| crystal | symmetry | functional | enthalpy of formation [eV atom⁻¹] |
|---|---|---|---|
| CsRbF3 | No. 8 | r2SCAN meta-GGA | -2.35 |
| Cs2W3O9(TeO3) | No. 173 | vdW-DF-cx | -2.11 |
| SrLaNiRuO6 | No. 7 | r²SCAN+U | -2.40 |
| B5P2NSb2 | No. 160 | PET-OMat-S (machine-learned potential) | 0.31 |